First-principles data

| formula | symmetry | functional | result |
|---|---|---|---|
| Ag4Co4Cu3Ru | Cm, no. 8 | DFT-r2SCAN | unit-cell volume (Z = 2) 330.0 Å³; volume per atom 13.75 Å³ |
| O4TiZr | I-4m2, no. 119 | PET-OMAD-S (machine-learned potential) | unit-cell volume 152.7 Å³; number of atoms in the cell 12 |
| Hf3SiO8 | P-43m | MACE-MPA-0+D3(BJ) (machine-learned potential) | unit-cell volume (12 atoms) 125.1 Å³ |
| BY4 | Pmmn, no. 59 | DFT-r2SCAN | unit-cell volume (40 atoms) 1097 Å³ |
| CdS | P6_3mc, no. 186 | MACE-MPA-0 (machine-learned potential) | unit-cell volume 315.7 Å³; number of formula units Z 6 |
| Cd3SSe2 | I-4m2, no. 119 | DFT-r2SCAN | unit-cell volume (Z = 2) 330.6 Å³ |
| ClI3Pt | I-4, no. 82 | r²SCAN+rVV10 | unit-cell volume (Z = 8) 1299 Å³ |
| AlN3Sc2 | I4/mmm, no. 139 | vdW-DF-cx | unit-cell volume (12 atoms) 125.2 Å³ |
| Mo4ReSi3 | I4/mcm, no. 140 | DFT-r2SCAN | unit-cell volume (32 atoms) 451.5 Å³; volume per atom 14.11 Å³ |
| CoFe6NiPt2 | P4mm, no. 99 | DFT-PBEsol | unit-cell volume (10 atoms) 120.1 Å³ |
| Ag2Al3In3 | R32, no. 155 | PET-OMAD-S (machine-learned potential) | unit-cell volume (hexagonal axes) 479.8 Å³; number of formula units Z 3; volume per atom 19.99 Å³ |
| β-P4Ru | - | SCAN | unit-cell volume (Z = 3) 231.6 Å³ |
| N2O2S3 | C2/c, no. 15 | rVV10 | unit-cell volume (Z = 4) 473.7 Å³ |
| Cu2InSb2Sn | R3m, no. 160 | DFT-HSE06 | unit-cell volume (hexagonal axes, Z = 3) 408.8 Å³ |
| F7SmSn | P2_1/c, no. 14 | DFT-r2SCAN | unit-cell volume (36 atoms) 547.6 Å³ |
| F3Sb | Ama2, no. 40 | PBE+D3 | unit-cell volume 265.6 Å³; number of formula units Z 4 |